Calculated properties

MgHg2CdTe4 (I-42m), at 300 K by r2SCAN+rVV10 → single-grain lattice thermal conductivity κ_l (a axis, 100 nm grain) 0.60 W/mK, grain-interior phonon thermal conductivity parallel to b at 100 nm grain size 0.60 W/mK, lattice thermal conductivity along the c axis within a single 100 nm grain 0.37 W/mK
PbAcAgS3 (P21/m) by r2SCAN+rVV10 → average volume per atom 26.0 Å3/atom
L21 Co2MnAl (100)/pyrite-type CuS2 (100) stack by r2SCAN+rVV10 → W_sep 2.99 J/m², minimum distance across the interface d_min 2.09 Å, Φ(Co2MnAl) − Φ(CuS2) -0.90 eV
ZrTi2Co (P4/mmm) by r2SCAN → density 6.15 g/cm3, energy relative to competing phases 65 meV per atom, cohesive energy E_c 5.09 eV per atom, electronic DOS g(E_F) 0.91 per eV per atom
Ca3Al2Si3O12 (Ia-3d), Ca vacancy, in the growth that favours it most by r2SCAN with HSE06 band edges (remark: further charges may be stable) → formation energy with the Fermi level at midgap 0.71 eV
HoHO (F-43m), electrons by HSE06 → (PF/τ)_max (300 K) 22 ×10¹⁰ W/(m K² s), (PF/τ)_max (600 K) 64 ×10¹⁰ W/(m K² s), (PF/τ)_max (900 K) 120 ×10¹⁰ W/(m K² s)
silicon aluminum lanthanum oxide glass (Al/(Si+Al+La) = 0.36, La/(Si+Al+La) = 0.24) by r2SCAN+rVV10 (remark: a learned potential made the glass) → density 3.775 g/cm3, Young modulus 81.256 GPa, mean cationic coordination number ⟨CN⟩ 4.845, mean bond distance 1.993 Å, per-atom formation energy -3.272 eV per atom
Sc2PtAl3 (R-3m) by r2SCAN → width of the hyperbolic frequency range 0.00 eV, absorptive part ε_2 of the interband dielectric function averaged from 800 to 2500 nm 37